With hybrid DFT (HSE06), we obtain for InB3N3P (R3m) (remark: without LO-TO splitting) a top zone-centre optical mode of 1258 cm^-1.
With WC, we obtain for CoCu2 (I4/mmm) (remark: doubtful: it includes the strain energy of another functional's geometry) a ΔH_f of 0.1 eV atom⁻¹.
Calculations on K2Mg2AsP (P4mm) with r2SCAN+rVV10 with HSE06 band edges yield a p-type pinning level above the valence band edge of -0.42 eV and a depth of the n-type pinning level below E_C of -0.19 eV.
Calculations on Y6ZnSi2S14 (P3) with DFT (r2SCAN) yield a volume per atom of 21 Å³/atom.
Calculations on Ti2Ta4C3S3 (C2/c) with DFT (r2SCAN) yield a V_zz at the Ti nucleus of 1.17 ×10²¹ V/m², a Ti-site field-gradient asymmetry parameter of 0.02, a Ti quadrupolar coupling magnitude of 6.98 MHz and a maximum titanium nuclear quadrupole resonance (NQR) frequency of 1.50 MHz.
Calculations on ordered Cd0.5Zn0.5Se (R3m) with r2SCAN+rVV10 shifted to the HSE06 gap yield a calculated E_onset − E_g of 0.06 eV, a direct absorption onset at α = 10 μm⁻¹ of 3.25 eV, an absorption coefficient at 589 nm from direct transitions of 3.6 per μm and a theoretical maximum power conversion efficiency of a 0.5 μm thick solar cell from direct absorption of 25.8 %.
Calculations on C9H4ClNO4 (P2_1/c) with r2SCAN+rVV10 yield a V_zz at the N nucleus of -1.69 ×10²¹ V/m², a N-site field-gradient asymmetry parameter of 0.42, a N quadrupolar coupling magnitude of 0.834 MHz, a maximum nitrogen nuclear quadrupole resonance (NQR) frequency of 0.714 MHz, a V_zz at the Cl nucleus of 36.7 ×10²¹ V/m² and a Cl-site field-gradient asymmetry parameter of 0.23.
Calculations on ZrBN (Cmcm) with a learned potential, on a structure that the potential relaxed and DFT didn't yield a V_MLIP (MLIP-relaxed geometry, not DFT-relaxed) of 9.88 Å³/atom, a MLFF formation energy E_form of the MLFF-optimised structure without DFT re-optimisation of -1.329 eV atom⁻¹ and a ΔE_MLIP vs. competing phases (MLIP-relaxed, not DFT-relaxed) of 176 meV/atom.
With hybrid DFT (HSE06), we obtain for holes in Tm2NiAs2 (P63/mmc) a (PF/τ)_max (300 K) of 0.0034 ×10¹⁰ W/(m K² s), a (PF/τ)_max (600 K) of 0.051 ×10¹⁰ W/(m K² s) and a (PF/τ)_max (900 K) of 0.052 ×10¹⁰ W/(m K² s).
Calculations on Na4LiIO6 (C2/m) with r2SCAN shifted to the HSE06 gap yield a refractive index for 589 nm light polarised parallel to the b-axis of 1.68, a RI at 589 nm (vibration direction 14° from a) of 1.71 and a 589 nm refractive index for polarization 40° off the c-axis of 1.71.
Calculations on NiInO3 (R3c) with r2SCAN+U yield a log-log slope of magnetic moment versus volume of 1.49 and a bulk modulus of elasticity of 158 GPa.
With PBEsol+DMFT, we obtain for Rh6CuNiAl4 (I4/mmm) a max. long-lived d moment (PM state) of 0.785 Bohr magnetons and a max. instantaneous d moment of 1.152 Bohr magnetons.